Simulation summary

1. monoclinic C8N4S3 [P21/c]: HSE06 theoretical energy band gap 2.3 eV
2. orthorhombic Ga2In3As3Sb2 [Imm2]: HSE06 theoretical energy band gap 0.2 eV
3. B5AlN4As2 [R3], on the lattice of B5AlN4P2: HSE06 theoretical energy band gap 2.8 eV
4. monoclinic Li2CdSiSe2STe [Cm], +2.4% biaxial strain in the (001) plane: HSE06 theoretical energy band gap 2.3 eV